Crystal & Space group & Method & Remark & Result \\
\hline
ZrCoNi4 & F-43m, No. 216 & r2SCAN + SOC & - & Zr orbital moment for magnetization along the a axis -0.002 μ_B; Co orbital moment for magnetization along the a axis 0.073 μ_B; Ni orbital moment for magnetization along the a axis 0.016 μ_B \\
BiNiPaO6 & P312, No. 149 & r2SCAN+U & - & average Bader volume per Bi atom 12.3 Å³; average Bader volume per Ni atom 8.7 Å³; average Bader volume per Pa atom 15.9 Å³; average Bader volume per O atom 13.3 Å³ \\
Pb3S2Se & P-3m1, No. 164 & DFT-PBEsol & without LO-TO splitting & top zone-centre optical mode 228 cm^-1 \\
Al4SbP3 & P21, No. 4 & HISS & - & lowest zone-center optical phonon frequency (negative if imaginary) 90.94 cm^-1 \\
Mg3Rh3Zn2B & P-62m & DFT-r2SCAN & - & atomic volume 13.7 Å^3/atom \\
ZnSn2F6 & P21/c, No. 14 & DFT-r2SCAN & - & frequency of the highest polar LO mode 487 cm^-1 \\
junction between Ga0.9375Al0.0625N and Ga0.4375Al0.5625N on GaN(0001) & - & HSE06 + SOC & - & CBM of Ga0.4375Al0.5625N relative to Ga0.9375Al0.0625N 0.582 eV; theoretical bandgap of Ga0.9375Al0.0625N 3.346 eV; theoretical bandgap of Ga0.4375Al0.5625N 4.217 eV \\
Ba3Pb4Ge2 & P-3m1, No. 164 & DFT-r2SCAN & - & formation energy from the elements -0.59 eV atom⁻¹ \\